First-principles data

Compound & Symmetry & Method & Result \\
\hline
IrMn2V & Fm-3m & DFT-r2SCAN & unit cell volume (Z = 4) 220.2 Å³ \\
anti-NiAs-type niobium(III) nitride & - & DFT (LDA) & unit cell volume 41.37 Å³; number of atoms in the cell 4 \\